Computed values

Al₄MnPt₃Y₂ in P4̄m2
functional: r2SCAN meta-GGA
ωp: 3.02 eV
rms Fermi velocity ⟨v_F²⟩^(1/2): 3.51 ×10⁵ m/s
ρ0 × λ: 20.3 ×10⁻¹⁶ Ω m²
lowest Drude plasma frequency: 1.88 eV
plasma frequency along the direction where it is highest: 3.46 eV
ρλ product along the best axis: 15.8 ×10⁻¹⁶ Ω m²